DFT results

| Formula | Space group | System | Theory | Remark | Result | expt. |
|---|---|---|---|---|---|---|
| Br<sub>2</sub>I<sub>4</sub>NbRb<sub>2</sub> | I4/mmm, tetragonal | - | SevenNet-0 (machine-learned potential) | - | volume 42.2 Å³ per atom | - |
| InMg<sub>2</sub>O<sub>6</sub>Ta | R3, rhombohedral | temperature: 300 K | r2SCAN meta-GGA | - | lattice thermal conductivity (a) 8.5 W/(m K); lattice thermal conductivity (b) 8.5 W/(m K); lattice thermal conductivity (c) 9.0 W/(m K) | - |
| Ni(111) on an Al<sub>2</sub>O<sub>3</sub>(0001) (corundum structure) substrate | - | - | r2SCAN+rVV10 | this method failed a lab check: a work of adhesion's change between two substrates | work of separation 1.45 J/m²; work of adhesion (at most twice the metal's surface energy) 1.45 J/m²; contact angle 114 degrees | Ni on Al2O3 (α): work of adhesion = 0.645 J/m² (solid metal, hydrogen atmosphere, high temperature, contact angle) |
| AlAs<sub>4</sub>K | Pnma, orthorhombic | - | HSE06 hybrid DFT | - | calculated band gap 0.80 eV | - |
| Br<sub>6</sub>H<sub>2</sub>Si | C2/c, monoclinic | - | r2SCAN+rVV10 shifted to the HSE06 gap | - | refractive index at long wavelengths 1.76; electronic permittivity 3.11; refractive index at 589 nm 1.80; birefringence at long wavelengths 0.070; birefringence at 589 nm 0.075; Abbe number 36 | - |
| CuInIrZr | F-43m, cubic | - | r2SCAN meta-GGA | metallic, and in good metals electrons carry most of the heat | bulk over shear modulus 3.66; longitudinal sound speed 4.48 km/s; transverse sound speed 2.01 km/s; mean sound speed 2.26 km/s; Debye temperature 262 K; minimum lattice thermal conductivity 0.72 W/(m K) | - |
| CuGeHf | P4/nmm, tetragonal | - | r2SCAN+SOC | - | volume 15.8 Å³ per atom | - |
| La<sub>2</sub>Sb<sub>3</sub>Y | P-3m1, trigonal | - | r2SCAN+rVV10 | - | permittivity at 633 nm (ε1) 9.0; permittivity at 633 nm (ε2) 10 | - |
| Ca<sub>4</sub>N<sub>5</sub>Tc | I4, tetragonal | - | r2SCAN meta-GGA | - | electron density of states mass 11 m_e; effective density of conduction states at 300 K 9.3e+20 per cm³; distance to the next conduction band 0.56 eV; hole mass 4.3 m_e; hole density of states mass 9.2 m_e; effective density of valence states at 300 K 7e+20 per cm³ | - |
| BPt<sub>4</sub>U | P6/mmm, hexagonal | - | HSE06 hybrid DFT | - | density of states within about 0.4 eV of the Fermi level 0.317 states/eV per atom; spin polarisation near the Fermi level 10.61 %; largest spin moment on one atom 2.034 μB | - |
| Ta3B4 | Immm | - | r2SCAN meta-GGA | - | percent change of axes for 1 percent of volume (a) 0.31; percent change of axes for 1 percent of volume (b) 0.36; percent change of axes for 1 percent of volume (c) 0.32 | - |
| Cr<sub>2</sub>RuV<sub>3</sub> | P4/mmm, tetragonal | (101) face, film thickness 11.0 Å | DFT (PBEsol) | - | density of states within about 0.2 eV of the Fermi level 0.960 states/eV per atom | - |
| Ga2C | I-4m2 | - | r2SCAN meta-GGA | - | density 4.86 g/cm³; energy above competing phases 508 meV/atom; cohesive energy 3.92 eV/atom; states at Fermi level 0.17 per eV per atom | - |
| Cu<sub>2</sub>Se<sub>2</sub>SnTe<sub>2</sub>Zn | C2, monoclinic | (001) face, terminated by Cu over Se | r2SCAN+rVV10 | - | work function 5.23 eV | - |
| Pt<sub>4</sub>Ti<sub>3</sub> | I4/mmm, tetragonal | - | vdW-DF-cx | - | density of states within about 0.2 eV of the Fermi level 0.792 states/eV per atom | - |
| LaLiTe<sub>2</sub> | P-3m1, trigonal | - | DFT (PBEsol) | - | volume 30.2 Å³ per atom | - |
| Cu2SnS2 | Pm | - | r2SCAN meta-GGA | - | vibrational free energy (50 K) 26 meV/atom; vibrational free energy (100 K) 19 meV/atom; vibrational free energy (298 K) -44 meV/atom; vibrational free energy (600 K) -200 meV/atom; vibrational free energy (1000 K) -467 meV/atom | - |
| GeLi<sub>2</sub>Mn<sub>2</sub>O<sub>5</sub> | Cmc2<sub>1</sub>, orthorhombic | - | r2SCAN meta-GGA | - | formation energy -1.99 eV per atom | - |
| BaSrAg2O4 | I4/mmm | - | r2SCAN meta-GGA | - | electrons per atom (filled shells, Ag 4d) 9.4; band centre from the Fermi level (filled shells, Ag 4d) -4.18 eV; electrons per atom (filled shells, Ba 5p) 5.9; band centre from the Fermi level (filled shells, Ba 5p) -11.03 eV; electrons per atom (filled shells, O 2p) 5.2; band centre from the Fermi level (filled shells, O 2p) -2.47 eV | - |
| Ti3Cu2Zn3 | Immm | - | r2SCAN meta-GGA | - | states at the Fermi level per eV per atom of its element (Ti 3d) 1.04; states at the Fermi level per eV per atom of its element (Cu 3d) 0.14; states at the Fermi level per eV per atom of its element (Zn 3d) 0.012 | - |
| H<sub>2</sub>Na<sub>2</sub>Te | C2/c, monoclinic | - | r2SCAN meta-GGA | - | quadrupole coupling size (H) 0.213 MHz; highest NQR line (H) 0.160 MHz; field gradient Vzz (Te) -0.84 ×10²¹ V/m²; field gradient's asymmetry (Te) 0.13 | - |
| CoLaMg<sub>4</sub> | Pmma, orthorhombic | - | r2SCAN meta-GGA | - | colour CIELAB (L*) 82; colour CIELAB (a*) 0.00; colour CIELAB (b*) 4; colour CIELAB (C*) 4 | - |
| Y3In3Se2S4 | P1 | - | HSE06 hybrid DFT | - | calculated band gap 1.24 eV | - |
| film of Li(111) on SmRh(111), lattice match 3 | - | - | r2SCAN+rVV10 | - | work of separation 2.19 J/m²; shortest distance across 2.54 Å; contact potential -0.893 eV | - |